Calculated properties

triclinic CuZn$_{14}$Ga$_3$Al$_6$TaV$_7$N$_{32}$ (P1, no. 1), Li at the Zn position (Li$_\text{Zn}$) by the study of a defect in HSE06 (in r²SCAN's lattice) => defect acceptor ionization energy E$_A$ − E$_V$ calculated with HSE06 0.40 eV, deepest defect transition level measured from the nearer of the VBM and CBM (HSE06) 0.40 eV